| Formula | Space group | Method | Remark | Total magnetic moment [μB/formula unit] |
|---|---|---|---|---|
| Cs<sub>5</sub>SbS<sub>4</sub> | No. 8 | r²SCAN+rVV10 | - | 0.00 |
| 3R-CuFeO<sub>2</sub> | - | hybrid DFT (HSE06) | other calculations of this phase find no net moment | 5.0 |
| MnCu<sub>3</sub>Sb<sub>2</sub> | No. 99 | DFT (r2SCAN) | the magnetic order is undecided | 4.18 |
| KEuHfMoO<sub>6</sub> | No. 216 | LAK | another spin order may be lower | 8.0 |
| SrPdCu | No. 74 | DFT (r2SCAN) | - | 0.00 |
| BaAuScTe<sub>3</sub> | No. 63 | DFT (r2SCAN) | - | 0.00 |
| TcOF<sub>2</sub> | No. 36 | r²SCAN+rVV10 | - | 0.00 |
| BaMgMn<sub>2</sub>O<sub>6</sub> | No. 162 | DFT (r2SCAN) | the magnetic order is undecided | 6.0 |
| AgCu<sub>3</sub>Ga<sub>4</sub>Te<sub>8</sub> | No. 1 | r²SCAN+rVV10 | - | 0.00 |
| ScZrF<sub>7</sub> | No. 38 | DFT (r2SCAN) | - | 0.00 |
| Ca2Al3Zr16N21 | R3m | DFT (r2SCAN) | - | 0.00 |
| LaMg<sub>2</sub>Ni<sub>9</sub> | No. 166 | DFT-PBEsol | - | 0.00 |
| B27 FeB | - | DFT (r2SCAN) | - | 1.84 |
| La<sub>3</sub>AlBr<sub>3</sub> | No. 221 | DFT (r2SCAN) | - | 0.00 |
| Ta<sub>5</sub>Fe<sub>6</sub>GeSb<sub>4</sub> | No. 82 | DFT (r2SCAN) | - | 0.40 |
| spinel Ni<sub>3</sub>S<sub>4</sub> | - | vdW-DF3-opt2 | - | 0.00 |
| MnFe<sub>7</sub> | No. 139 | DFT (r2SCAN) | - | 22.34 |
| La3BiPd4O10 | Pm | DFT (r2SCAN) | - | 0.00 |
| CoPt2 | Immm | DFT (r2SCAN) | - | 2.76 |
| Ru5Si3 | Cmmm | DFT-PBEsol | another spin order may be lower | 0.90 |
| KBaLaTi2ReO9 | P4mm | r²SCAN+U | - | 0.00 |
| rock-salt LiH | - | vdW-DF-cx | - | 0.00 |
| Fe<sub>2</sub>Co<sub>3</sub>Ni | No. 8 | RPBE | another spin order may be lower | 11.10 |
| W<sub>3</sub>Tc | No. 223 | DFT-PBE | - | 0.00 |
| AgScF<sub>4</sub> | No. 140 | DFT (r2SCAN) | - | 0.00 |
| LiBiSe2 | R-3m | hybrid DFT (HSE06) | - | 0.00 |
| Nb<sub>3</sub>InBi | No. 129 | r²SCAN+rVV10 | - | 0.00 |
| ScSi | No. 38 | DFT (r2SCAN) | - | 0.00 |
| LuCoC2 | Amm2 | optB88-vdW | - | 0.00 |
| Ac2SnI2 | R-3m | rev-vdW-DF2 | - | 0.00 |
| Sc2FeSi2 | C2/m | r²SCAN+rVV10 | - | 0.00 |
| Sc4ZrFe5 | P4/mmm | AM05 | another spin order may be lower | 4.81 |